First-principles data

At the r2SCAN meta-GGA level, Fe5Rh6Pt (Cmmm) shows a worst-axis resistivity scaling figure of merit ρ0 × λ of 16.0 ×10⁻¹⁶ Ω m² and a spin polarization of the current of 69 %. According to r2SCAN meta-GGA, YIrGaAl4 (P4/mmm) has a worst-axis resistivity scaling figure of merit ρ0 × λ of 38.6 ×10⁻¹⁶ Ω m². At the r2SCAN+rVV10 level, Ag5Te6 (C2/m) shows a worst-axis resistivity scaling figure of merit ρ0 × λ of 18.4 ×10⁻¹⁶ Ω m². According to r2SCAN meta-GGA, LaPtP (P63/mmc) has a worst-axis resistivity scaling figure of merit ρ0 × λ of 57.2 ×10⁻¹⁶ Ω m². According to r2SCAN+rVV10, Zr2As5 (Cmcm) has a worst-axis resistivity scaling figure of merit ρ0 × λ of 147 ×10⁻¹⁶ Ω m². At the r2SCAN meta-GGA level, Mg3Rh2Ag (P4/mmm) shows a worst-axis resistivity scaling figure of merit ρ0 × λ of 15.5 ×10⁻¹⁶ Ω m². According to r2SCAN+rVV10, Sc3BiSb2 (Immm) has a worst-axis resistivity scaling figure of merit ρ0 × λ of 50.2 ×10⁻¹⁶ Ω m². At the r2SCAN meta-GGA level, SrPdAgSn2 (I-4m2) shows a worst-axis resistivity scaling figure of merit ρ0 × λ of 15.1 ×10⁻¹⁶ Ω m². According to r2SCAN meta-GGA, LaCo2Ge2 (I4/mmm) has a worst-axis resistivity scaling figure of merit ρ0 × λ of 19.6 ×10⁻¹⁶ Ω m². According to r2SCAN meta-GGA, NiAs-type PtSb (P63/mmc) has a worst-axis resistivity scaling figure of merit ρ0 × λ of 11.2 ×10⁻¹⁶ Ω m². According to r2SCAN meta-GGA, Sc10Sb3As3 (P-62m) has a worst-axis resistivity scaling figure of merit ρ0 × λ of 38.3 ×10⁻¹⁶ Ω m² and a spin polarization of the current of 33 %. According to r2SCAN meta-GGA, Hf (R-3m) has a worst-axis resistivity scaling figure of merit ρ0 × λ of 13.6 ×10⁻¹⁶ Ω m².